Compound & Space group & Functional & Result \\
\hline
Gd₆O₁₂Te & #148 & r²SCAN & nearest-neighbour Te–O distance 1.95 Å; nearest-neighbour Gd–O distance 2.23 Å \\
NaNp₃O₁₂Rb₄ & #229 & r²SCAN & nearest-neighbour Np–O distance 1.87 Å; nearest-neighbour Na–O distance 2.46 Å; nearest-neighbour Rb–O distance 3.06 Å \\
AlNi₂Si & #123 & r²SCAN & nearest-neighbour Ni–Si distance 2.37 Å; nearest-neighbour Ni–Al distance 2.53 Å \\
C₆H₁₂F₆N₂OSi & #4 & r2SCAN+rVV10 & nearest-neighbour H–O distance 0.97 Å; nearest-neighbour N–H distance 1.03 Å; nearest-neighbour H–C distance 1.08 Å; closest C–C contact distance 1.38 Å; nearest-neighbour Si–F distance 1.68 Å; nearest-neighbour H–F distance 1.70 Å \\
CaRhSn & P-62m & r²SCAN & nearest-neighbour Rh–Sn distance 2.74 Å; nearest-neighbour Ca–Rh distance 2.95 Å \\
Ir₂Si₂Y₃ & #63 & r²SCAN & nearest-neighbour Ir–Si distance 2.44 Å; nearest-neighbour Y–Ir distance 2.93 Å \\
AuBe₃Ir₂ & #123 & r²SCAN & nearest-neighbour Ir–Be distance 2.32 Å; nearest-neighbour Au–Be distance 2.64 Å \\
Sr2Pt3AgAs4 & P-4m2 & r²SCAN & nearest-neighbour Pt–As distance 2.49 Å; nearest-neighbour Ag–As distance 2.66 Å; nearest-neighbour Sr–As distance 3.36 Å \\
HoAuO3 & P21/m & r²SCAN & nearest-neighbour Au–O distance 1.99 Å; nearest-neighbour Ho–O distance 2.29 Å \\
Cl₅O₄Re₂ & #2 & r2SCAN+rVV10 & nearest-neighbour Re–O distance 1.66 Å; nearest-neighbour Re–Cl distance 2.20 Å \\
Na₃PaS₄ & #13 & r²SCAN & nearest-neighbour Pa–S distance 2.57 Å; nearest-neighbour Na–S distance 2.80 Å \\
BaSn₆Sr₂ & #191 & r²SCAN & closest Sn–Sn contact distance 2.86 Å; nearest-neighbour Sr–Sn distance 3.72 Å; nearest-neighbour Ba–Sn distance 3.75 Å \\
BaZrP & P4/nmm & r2SCAN+rVV10 & nearest-neighbour Zr–P distance 2.72 Å; nearest-neighbour Ba–P distance 3.34 Å \\
V2Fe3Ru3 & R3m & r²SCAN & closest Fe–Fe contact distance 2.52 Å; nearest-neighbour Fe–Ru distance 2.52 Å; nearest-neighbour V–Ru distance 2.53 Å; nearest-neighbour V–Fe distance 2.54 Å \\
Cu₄Gd₃Sn₄ & #71 & r²SCAN & closest Cu–Cu contact distance 2.56 Å; nearest-neighbour Cu–Sn distance 2.62 Å; nearest-neighbour Gd–Sn distance 3.05 Å \\
SrMg3Ag2 & P6/mmm & r²SCAN & nearest-neighbour Mg–Ag distance 2.86 Å; nearest-neighbour Sr–Ag distance 3.34 Å \\
CuRbTe₃Th & #63 & r2SCAN+rVV10 & nearest-neighbour Cu–Te distance 2.64 Å; nearest-neighbour Th–Te distance 3.09 Å; nearest-neighbour Rb–Te distance 3.61 Å \\
La2VIr3P4 & P-4m2 & r²SCAN & nearest-neighbour Ir–P distance 2.36 Å; nearest-neighbour V–P distance 2.46 Å; nearest-neighbour La–P distance 3.12 Å \\
Cu₅O₁₀V₂ & #14 & r²SCAN & nearest-neighbour V–O distance 1.65 Å; nearest-neighbour Cu–O distance 1.88 Å \\
P₂S₇Zn₂ & #5 & r²SCAN & nearest-neighbour P–S distance 2.00 Å; nearest-neighbour Zn–S distance 2.31 Å \\
B₂CCu₂NY₂ & #99 & r²SCAN & nearest-neighbour B–N distance 1.42 Å; nearest-neighbour B–C distance 1.46 Å; nearest-neighbour Cu–B distance 2.22 Å; nearest-neighbour Y–N distance 2.33 Å; nearest-neighbour Y–C distance 2.40 Å \\
Al₃CuNi₂Y₃ & #189 & r²SCAN & nearest-neighbour Cu–Al distance 2.57 Å; nearest-neighbour Ni–Al distance 2.71 Å; nearest-neighbour Y–Ni distance 2.87 Å \\
GaRuTa & #189 & r²SCAN & nearest-neighbour Ru–Ga distance 2.57 Å; nearest-neighbour Ta–Ru distance 2.72 Å \\
AgPd₅Y₃ & #193 & r²SCAN & nearest-neighbour Y–Pd distance 2.80 Å; closest Ag–Ag contact distance 2.84 Å; closest Pd–Pd contact distance 2.84 Å \\